| crystal | space group | functional | result |
|---|---|---|---|
| ZnMnCl<sub>4</sub> | No. 10 | r2SCAN+U+rVV10 | occupation n_3d per Zn atom 10; occupied Zn 3d band center relative to the valence band maximum -5.72 eV; occupation n_3d per Mn atom 5.2; occupied Mn 3d band center relative to the valence band maximum -2.73 eV; occupation n_3p per Cl atom 5.6; occupied Cl 3p band center relative to the valence band maximum -2.54 eV |
| CdBeTe<sub>2</sub> | No. 26 | r2SCAN+rVV10 | occupation n_4d per Cd atom 10; occupied Cd 4d band center relative to the valence band maximum -8.66 eV; occupation n_5s per Te atom 1.6; occupied Te 5s band center relative to the valence band maximum -11.28 eV; occupation n_5p per Te atom 4.6; occupied Te 5p band center relative to the valence band maximum -2.62 eV |
| Ag<sub>2</sub>AuZn<sub>6</sub> | No. 15 | r2SCAN | occupation n_4d per Ag atom 9.9; centroid of the occupied Ag 4d PDOS (E<sub>F</sub> = 0) -5.69 eV; occupation n_5d per Au atom 9.8; centroid of the occupied Au 5d PDOS (E<sub>F</sub> = 0) -5.52 eV; occupation n_3d per Zn atom 10; centroid of the occupied Zn 3d PDOS (E<sub>F</sub> = 0) -8.03 eV |
| Y<sub>3</sub>Pd<sub>8</sub>Zn | No. 160 | r2SCAN | occupation n_4d per Y atom 1.9; centroid of the occupied Y 4d PDOS (E<sub>F</sub> = 0) -2.74 eV; occupation n_4d per Pd atom 9.3; centroid of the occupied Pd 4d PDOS (E<sub>F</sub> = 0) -3.09 eV; occupation n_3d per Zn atom 10; centroid of the occupied Zn 3d PDOS (E<sub>F</sub> = 0) -7.39 eV |